DFT results

Rh4PtGa [Cmmm] / r2SCAN meta-GGA / density of electronic states at εF 1.05 per eV per atom
CaLa2ScTe4 [P2/m] / r2SCAN+rVV10 / average interband dielectric loss factor ε″ over the 800–2500 nm band 4.9
RhZnGa2 [Cmcm, orthorhombic] / r2SCAN meta-GGA / 4d orbital population per Rh atom (occupied states) 8.5 / occupied Rh 4d band center relative to the Fermi level -2.80 eV / 3d orbital population per Zn atom (occupied states) 10 / occupied Zn 3d band center relative to the Fermi level -7.38 eV / 4s orbital population per Ga atom (occupied states) 1.1 / occupied Ga 4s band center relative to the Fermi level -6.57 eV
Ca2BiTaO6 [P21/m, monoclinic] / r2SCAN shifted to the HSE06 gap with spin–orbit coupling / refractive index extrapolated to infinite wavelength 2.26 / electronic contribution to the dielectric constant 5.11 / 589 nm refractive index 2.41 / Δn (long-wavelength limit) 0.085 / birefringence Δn at 589 nm 0.104 / direct absorption onset at α = 1 μm⁻¹ 2.43 eV
Lu8O8H3F5 [R3m, rhombohedral] / r2SCAN+rVV10 / effective mass of electrons 1.66 m_e
Ti3NbAl4 [C2] / BEEF-vdW / mean atomic volume 16.5 Å^3/atom
AmI3O9 [P21/c, monoclinic] / r2SCAN shifted to the HSE06 gap / refractive index extrapolated to infinite wavelength 1.94 / electronic contribution to the dielectric constant 3.78 / 589 nm refractive index 1.98 / Δn (long-wavelength limit) 0.087 / birefringence Δn at 589 nm 0.094 / Abbe value 37
Na3Ho2BiO6 [C2/m] / r2SCAN meta-GGA / shortest Ho–O distance 2.27 Å / shortest Bi–O distance 2.39 Å / shortest Na–O distance 2.44 Å
Sr3Co2IrO9 [C2, monoclinic] / r2SCAN+U / energy above the ground-state hull 20 meV/atom / mass per unit volume 6.58 g/cm3 / formation energy with SOC -2.000 eV per atom
Mg6AuIn2 [P-62m, hexagonal] / r2SCAN meta-GGA / 11 component of the elastic stiffness tensor in Voigt notation 102 GPa / 12 component of the elastic stiffness tensor in Voigt notation 32.9 GPa / 13 component of the elastic stiffness tensor in Voigt notation 32.3 GPa / 33 component of the elastic stiffness tensor in Voigt notation 66.0 GPa / 44 component of the elastic stiffness tensor in Voigt notation 17.8 GPa
amorphous Al2O3-ZrO2-TiO2 (molar ratio 60:32:8) / r2SCAN+rVV10 (remark: a learned potential made the glass) / dens. 3.78 g/cm3
Cs7Nb(SO4)6 [R-3, rhombohedral] / r2SCAN meta-GGA / 2p orbital population per O atom (occupied states) 4.9 / O 2p-band center vs. VBM (occupied states) -2.59 eV